Simulation summary

crystal  symmetry  system  method  remark  result
monoclinic thallium tetrafluoroaluminate  C2/c  positive charge carriers (holes)  HSE06+SOC  The holes are so heavy that they may hop rather than move in bands, which the calculation assumes  peak thermoelectric power factor per relaxation time at 300 K 22 ×10¹⁰ W/(m K² s); peak thermoelectric power factor per relaxation time at 600 K 31 ×10¹⁰ W/(m K² s); peak thermoelectric power factor per relaxation time at 900 K 33 ×10¹⁰ W/(m K² s)
monoclinic GdBi₃Cr₄O₁₂  Pm  -  r2SCAN+U  -  energy above the convex hull 17 meV/atom; mass density 8.51 g cm⁻³; SOC-corrected formation energy -2.105 eV/atom
rhombohedral Rb₂HgNpBr₆  R3̄  -  r2SCAN+rVV10  -  in-plane electron effective mass m*_ab 21 m₀; electron effective mass along [001] 14 m₀
triclinic MnH₂I₅  P1  -  r2SCAN+U+rVV10 shifted to the HSE06 gap  -  long-wavelength index of refraction 2.82; high-frequency relative permittivity 7.97; long-wavelength birefringence 1.485; 589 nm birefringence 0.955; direct optical absorption onset E_onset at 1 μm⁻¹ 0.93 eV
monoclinic Fr₂U₃S₈  C2/m  -  r2SCAN+rVV10  -  U–S nearest-neighbor distance 2.59 Å; Fr–S nearest-neighbor distance 3.48 Å
monoclinic Ti₂Cr₄Zn₃C₃  C2/c  -  r2SCAN  -  per-atom electron population of the occupied Ti(3d) states 2.8; centroid of the occupied Ti 3d PDOS (E_F = 0) -2.36 eV; per-atom electron population of the occupied Cr(3d) states 5.2; centroid of the occupied Cr 3d PDOS (E_F = 0) -2.34 eV; per-atom electron population of the occupied Zn(3d) states 9.9; centroid of the occupied Zn 3d PDOS (E_F = 0) -7.12 eV
tetragonal Zn₂SnGeP₄  I4̄  -  HSE06  -  calculated E_g^dir 2.01 eV; calculated E_g (with SOC) 1.85 eV
monoclinic ScZr₃C₄  P2/c  -  r2SCAN  -  DOS at the Fermi level 0.29 per eV per atom
YNi2Al  Pmmn  -  r2SCAN  -  Ni–Al nearest-neighbor distance 2.42 Å; Y–Ni nearest-neighbor distance 2.78 Å
orthorhombic tin monosulfide  P2₁2₁2₁  at 300 K  r2SCAN+rVV10  -  median free path ℓ of the phonons that carry heat 26 nm; median group velocity v_g of the heat carriers 1.6 km s⁻¹; median relaxation time of heat-carrying phonons 16 ps
tetragonal Rb₂PaBr₂Cl₄  I4/mmm  -  r2SCAN+rVV10  -  in-plane electron effective mass m*_ab 11 m₀; electron effective mass along [001] 5.2 m₀
rhombohedral Tl₂FeTiO₆  R3  -  r2SCAN+U  -  unsigned on-site spin magnetic moment (Fe, w/ SOC) 3.98 μB
tetragonal Ti₂FePtSb₂  I4̄2d  interstitial H atom (Hᵢ), in the growth that favours it most  r2SCAN with HSE06 band edges  -  formation energy in the +1 charge state with the Fermi level at the valence band maximum 0.48 eV; formation energy in the -1 charge state with the Fermi level at the valence band maximum 2.93 eV
tetragonal Tl₄VCl₆  P4/mnc  -  r2SCAN+U+rVV10  -  average Bader charge of Tl 0.73 e; average Bader charge of V 1.44 e; average Bader charge of Cl -0.73 e
ceria (CeO₂)  Fm3̄m  Sc at the Ce position (ScCe)  r2SCAN  -  metastable (0/−) defect level above the top of the valence band 0.18 eV
monoclinic AgGe₂As₃  Cc  positive charge carriers (holes)  r2SCAN+SOC  The undoped crystal's own electrons and holes change the coefficient by 10 μV/K or more up to 10²⁰ per cm³ at 300 K, up to 10²⁰ at 600 K and up to 10²¹ at 900 K, and the second set's often at heavier doping and lower temperature too. Those values, of which some even have their sign reversed, hang on the overlap, and on giving electrons and holes the same relaxation time. r2SCAN can close a real gap. HSE06 gives these bands no gap  S (300 K, doping 1e+18 cm⁻³) 17 μV K⁻¹; S (300 K, doping 1e+19 cm⁻³) 18 μV K⁻¹; S (300 K, doping 1e+20 cm⁻³) 24 μV K⁻¹; S (300 K, doping 1e+21 cm⁻³) 20 μV K⁻¹